hexagonal boron nitride, C–H defect pair (C_B–H_i) / DFT-HSE06 / metastable transition level above valence band (+2/+1): 2.31 eV / metastable transition level below conduction band (+2/+1): 3.24 eV / metastable transition level above valence band (+1/0): 0.35 eV / metastable transition level below conduction band (+1/0): 5.21 eV
wurtzite GaN in P63mc, As on N's site next to C on Ga's site / DFT-HSE06 (remark: As_N–C_Ga(+1) can rearrange into a lower defect; As_N–C_Ga can rearrange into a lower defect) / metastable transition level above valence band (+2/+1): 0.03 eV / metastable transition level below conduction band (+2/+1): 3.16 eV
zinc-blende Si0.5Ge0.5 in F-43m, B–F defect pair (B_Si–F_i), ordered alloy / DFT-HSE06 (remark: B_Si–F_i can rearrange into a lower defect) / metastable transition level above valence band (-1/-2): 0.63 eV / metastable transition level below conduction band (-1/-2): 0.46 eV
zinc-blende gallium(III) phosphide, S–H defect pair (S_P–H_i) / DFT-HSE06 / metastable transition level above valence band (+2/+1): 1.13 eV / metastable transition level below conduction band (+2/+1): 1.11 eV / metastable transition level above valence band (+1/0): 0.11 eV / metastable transition level below conduction band (+1/0): 2.13 eV